Simulation summary

When YZn4Ga in Cmmm is calculated with DFT-r2SCAN, the unit-cell volume (Z = 2) is 201.9 Å³ and the volume per atom is 16.83 Å³.